## Ba2SiSe2S2 in P21/m
an estimate of Ce³⁺'s light (r2SCAN+U ΔSCF and a learned potential's force constants, scaled to measurement) results
estimated energy of Ce³⁺'s 5d-4f emission: 2.97 eV

## CaSrBN2Cl in R3m
an estimate of Ce³⁺'s light (r2SCAN+U ΔSCF and a learned potential's force constants, scaled to measurement) results
estimated energy of Ce³⁺'s 5d-4f emission: 2.35 eV

## Ba2Ca3Si2N6 in C2/c
an estimate of Ce³⁺'s light (r2SCAN+U ΔSCF and a learned potential's force constants, scaled to measurement) results
estimated energy of Ce³⁺'s 5d-4f emission: 1.05 eV